Compound	Space group	Case	Method	Remark	Result
ZrSiO4	I41/amd	N on O's site next to N on O's site	PBE0	-	(+1/0) level relative to the valence band maximum 2.93 eV; (0/−2) level relative to the valence band maximum 3.75 eV
TiSiO4	P63mc	-	GGA-PBEsol	-	mean clamped-ion dielectric constant 2.595; orientationally averaged refractive index in the long-wavelength limit 1.611; optical birefringence (extraordinary minus ordinary) 0.004
Sr2Rh4Sn3Sb	P-4m2	(101) surface, ending in half a plane of Sr over RhSb and, on the other side, ending in half a plane of Sr over RhSn	r²SCAN	-	average surface energy 1.05 J/m²; mean surface stress (f<sub>xx</sub> + f<sub>yy</sub>)/2 (tension positive) 0.8 N/m
ordered ZnSe<sub>0.875</sub>S<sub>0.125</sub>	F-43m, cubic	S<sub>Zn</sub> center, reduced coordinates (0.62, 0.62, 0.62), position 16e	r²SCAN with HSE06 band edges	further charges may be stable	ZPL (h⁺ capture at q = -1) 1.58 eV; lattice reorganization energy λ (h⁺ capture, initial q = -1) 1.05 eV